formula & space group & theory & IPA birefringence Δn(0) in the static limit & zero-frequency IPA refractive index n(0) \\
\hline
BaNiO2 & Cmcm & r2SCAN+rVV10 with independent particles and HSE06's gap, at long wavelengths & 0.254 & 2.13 \\